Calculated properties

Pd₈Sb₂Sn (C2/m) by r2SCAN → orbital-resolved DOS at E_F for Pd 4d (eV⁻¹ per Pd atom) 0.26, orbital-resolved DOS at E_F for Sn 5s (eV⁻¹ per Sn atom) 0.091, orbital-resolved DOS at E_F for Sn 5p (eV⁻¹ per Sn atom) 0.34, orbital-resolved DOS at E_F for Sb 5s (eV⁻¹ per Sb atom) 0.061, orbital-resolved DOS at E_F for Sb 5p (eV⁻¹ per Sb atom) 0.48
As₄HfNi₂Pd₂TiZr (Pm) by r2SCAN → orbital-resolved DOS at E_F for As 4p (eV⁻¹ per As atom) 0.069
Ca₂Cu₆Sr (P6/mmm) by r2SCAN → orbital-resolved DOS at E_F for Sr 4d (eV⁻¹ per Sr atom) 0.45, orbital-resolved DOS at E_F for Ca 3d (eV⁻¹ per Ca atom) 0.33, orbital-resolved DOS at E_F for Cu 3d (eV⁻¹ per Cu atom) 0.062
La₂MgP₄Pd₃ (P4̄m2) by r2SCAN → orbital-resolved DOS at E_F for La 5d (eV⁻¹ per La atom) 0.23, orbital-resolved DOS at E_F for La 4f (eV⁻¹ per La atom) 0.10, orbital-resolved DOS at E_F for Pd 4d (eV⁻¹ per Pd atom) 0.29, orbital-resolved DOS at E_F for P 3p (eV⁻¹ per P atom) 0.32
Au₄BiIn (Cmcm) by r2SCAN → orbital-resolved DOS at E_F for Au 5d (eV⁻¹ per Au atom) 0.075, orbital-resolved DOS at E_F for In 5s (eV⁻¹ per In atom) 0.14, orbital-resolved DOS at E_F for In 5p (eV⁻¹ per In atom) 0.31, orbital-resolved DOS at E_F for Bi 6s (eV⁻¹ per Bi atom) 0.020, orbital-resolved DOS at E_F for Bi 6p (eV⁻¹ per Bi atom) 0.50
BNNb₂ (Cmcm) by r2SCAN → orbital-resolved DOS at E_F for Nb 4d (eV⁻¹ per Nb atom) 0.43, orbital-resolved DOS at E_F for B 2p (eV⁻¹ per B atom) 0.047, orbital-resolved DOS at E_F for N 2p (eV⁻¹ per N atom) 0.083
Cu₅Pt₂Rh (I4/mmm) by r2SCAN → orbital-resolved DOS at E_F for Rh 4d (eV⁻¹ per Rh atom) 2.23, orbital-resolved DOS at E_F for Pt 5d (eV⁻¹ per Pt atom) 0.82, orbital-resolved DOS at E_F for Cu 3d (eV⁻¹ per Cu atom) 0.33
Ca2Pt7GaAs3 (I-4m2) by r2SCAN → orbital-resolved DOS at E_F for Ca 3d (eV⁻¹ per Ca atom) 0.14, orbital-resolved DOS at E_F for Pt 5d (eV⁻¹ per Pt atom) 0.34, orbital-resolved DOS at E_F for Ga 4s (eV⁻¹ per Ga atom) 0.048, orbital-resolved DOS at E_F for Ga 4p (eV⁻¹ per Ga atom) 0.089, orbital-resolved DOS at E_F for As 4s (eV⁻¹ per As atom) 0.030, orbital-resolved DOS at E_F for As 4p (eV⁻¹ per As atom) 0.33
Au₆Mg₂Sc (C2/c) by r2SCAN → orbital-resolved DOS at E_F for Sc 3d (eV⁻¹ per Sc atom) 0.73, orbital-resolved DOS at E_F for Au 5d (eV⁻¹ per Au atom) 0.076
NiSn₃Sr (Cmmm) by r2SCAN → orbital-resolved DOS at E_F for Sr 4d (eV⁻¹ per Sr atom) 0.35, orbital-resolved DOS at E_F for Ni 3d (eV⁻¹ per Ni atom) 0.47, orbital-resolved DOS at E_F for Sn 5s (eV⁻¹ per Sn atom) 0.031, orbital-resolved DOS at E_F for Sn 5p (eV⁻¹ per Sn atom) 0.29
Ag₅Ca₂Mg (I4/mmm) by r2SCAN → orbital-resolved DOS at E_F for Ca 3d (eV⁻¹ per Ca atom) 0.43, orbital-resolved DOS at E_F for Ag 4d (eV⁻¹ per Ag atom) 0.027
Pt4Ge3Si (Pm) by r2SCAN → orbital-resolved DOS at E_F for Pt 5d (eV⁻¹ per Pt atom) 0.19, orbital-resolved DOS at E_F for Ge 4s (eV⁻¹ per Ge atom) 0.075, orbital-resolved DOS at E_F for Ge 4p (eV⁻¹ per Ge atom) 0.17, orbital-resolved DOS at E_F for Si 3p (eV⁻¹ per Si atom) 0.15